Simulation summary

Within r²SCAN, the (102) surface plane of calcium gallium sulfide (CaGa2S4) (P21/c) (remark: perhaps lowered by a distortion) is found to have a surface energy γ of 0.59 J/m².

Within r²SCAN, the HgGeSe(010) surface (P21/m) (9.9 Å film) is found to have a surface energy γ of 0.24 J/m².

Within r²SCAN, the (110) surface of antiperovskite Ca3SnO (Pm-3m) is found to have a surface energy γ of 0.95 J/m².

Within r2SCAN+U, the CrThAsO6(10-12) surface (P-31c) is found to have a surface energy γ of 1.21 J/m².

the RuRhZnSn(110) surface (F-43m) (6.5 Å film) was studied in HSE (remark: doubtful: it includes the strain energy of another functional's geometry), where its surface energy γ equals 1.77 J/m².

Within r²SCAN, the (201) surface of BaTaO2N (P4/mmm) is found to have a surface energy γ of 1.01 J/m².

Within r²SCAN, the LaMn2Ge2(001) surface (I4/mmm) is found to have a surface energy γ of 1.20 J/m².

Within r²SCAN, the (10-1) surface of Sc3SiTe2 (C2/m) is found to have a surface energy γ of 0.57 J/m².

Within r2SCAN+rVV10, the ZrTc2Zn(110) surface (Fm-3m) is found to have a surface energy γ of 1.74 J/m².

the Sc4C3(310) surface (I-43d) was studied in r²SCAN (remark: may be polar), where its surface energy γ equals 1.95 J/m².

The (01-15) surface of Sr3Sc4O9 (R3) was studied in r²SCAN, where its surface energy γ equals 1.19 J/m².

Within r²SCAN, the NiAs-type PtPb(0001) surface (terminated by half a plane of Pt, with Pb beneath) is found to have a surface energy γ of 1.20 J/m².

Within r²SCAN, the TiTa4B6(131) surface (Cmmm) is found to have a surface energy γ of 3.27 J/m².

Within r2SCAN+rVV10, the TlIn2I3(02-21) surface (P-3m1) is found to have a surface energy γ of 0.27 J/m².

the LaCo2Al3(11-21) surface (P6/mmm) was studied in r²SCAN, where its surface energy γ equals 1.39 J/m².

Within r2SCAN+rVV10, the Ag2Ga2Te3Se(30-1) surface (C2) is found to have a surface energy γ of 0.44 J/m².

The (10-17) surface of TlPb2LaSnSe4S (R3m) was studied in r²SCAN, where its surface energy γ equals 0.32 J/m².

Within HSE, the Co2PdNi(100) surface (I-4m2) (3.6 Å film) (remark: doubtful: it includes the strain energy of another functional's geometry) is found to have a surface energy γ of 1.53 J/m².

Within MACE-MPA-0 (machine-learned potential), the (100) surface of Sc5SnTe5 (C2/m) (18.4 Å film) is found to have a surface energy γ of 0.88 J/m².

Within r²SCAN, the Cd3Zn2SeTe4(010) surface (Imm2) (6.6 Å film) is found to have a surface energy γ of 0.33 J/m².

Within r²SCAN, the orthorhombic copper germanium selenide(010) surface (Imm2) (CuSe-terminated, with GeSe beneath) is found to have a surface energy γ of 0.33 J/m².

the La3CuSnSe7(0001) surface (P63) was studied in r²SCAN (remark: may be polar), where its surface energy γ equals 0.60 J/m².

Within r2SCAN+rVV10, the (0001) surface of FeGa2S4 (P-3m1) (ending in S over Ga) is found to have a surface energy γ of 0.14 J/m².

the TaRhP(112) surface (Pnma) was studied in r²SCAN, where its surface energy γ equals 1.72 J/m².